Computed values

DFT (r2SCAN) predicts that CaLa14Sc (P4/mmm) has a states at the Fermi level of 1.17 per eV per atom.

DFT (r2SCAN) gives InSn3 (P21/m) a states at the Fermi level of 0.46 per eV per atom.

r2SCAN+rVV10 predicts that TlSnAsTe3 (P21/m) has a states at the Fermi level of 0.12 per eV per atom.

DFT (r2SCAN) gives Y6CN2S3 (C2/m) a states at the Fermi level of 0.26 per eV per atom.

DFT (r2SCAN) predicts that VCoNiGa (I-4m2) has a states at the Fermi level of 0.76 per eV per atom.

DFT (r2SCAN) predicts that Pt2GaGe (P21/m) has a states at the Fermi level of 0.19 per eV per atom.

DFT (r2SCAN) predicts that Sr2IrO3 (Immm) has a states at the Fermi level of 0.25 per eV per atom.

DFT (r2SCAN) gives YNb2Ru5B2 (Cmmm) a states at the Fermi level of 0.36 per eV per atom.

DFT (r2SCAN) predicts that La9B3C6I5 (Pmmn) has a states at the Fermi level of 0.43 per eV per atom.

DFT (r2SCAN) gives Ba2CaBiO5 (Cmc21) a states at the Fermi level of 0.10 per eV per atom.

DFT (r2SCAN) gives Sc4Cu2ZnGa (R-3m) a states at the Fermi level of 0.63 per eV per atom.

DFT (r2SCAN) gives Ru2Zn3 (P4132) a states at the Fermi level of 0.39 per eV per atom.

r2SCAN+rVV10 gives K4TlNp3Se8 (R-3m) a states at the Fermi level of 0.29 per eV per atom.

DFT (r2SCAN) predicts that MnPdAs (P21/m) has a states at the Fermi level of 0.47 per eV per atom.

DFT (r2SCAN) gives Zr6ZnBi (Pm-3) a states at the Fermi level of 0.94 per eV per atom.

DFT (r2SCAN) gives K2Cu3InF12 (C2/m) a states at the Fermi level of 0.057 per eV per atom.